Computed values

r2SCAN+U run on AgCoF₃ (R-3c) finished: unit cell volume (hexagonal axes) = 376.8 Å³, number of formula units Z = 6
r²SCAN run on Y₃Pt (Pnma) finished: unit cell volume (16 atoms) = 448.6 Å³, volume per atom = 28.04 Å³
r²SCAN run on Co₄Pt (I4/m) finished: cell volume V (Z = 2) = 118.8 Å³, volume per atom = 11.88 Å³
r²SCAN run on Zr2MoCu (Fm-3m) finished: unit cell volume (16 atoms) = 286.9 Å³
PBE run on InSb-I finished: unit cell volume = 291.2 Å³, number of formula units Z = 4
r2SCAN+U run on AlVO4 (P-1) finished: unit cell volume (Z = 6) = 424.8 Å³
CHGNet 0.3.0 (machine-learned potential) run on Ir₄Cu₃ (R3) finished: cell volume (hexagonal axes, 21 atoms) = 286.1 Å³
LDA run on L12 LaPd₃ (Pm-3m) finished: volume of the conventional unit cell (4 atoms) = 69.76 Å³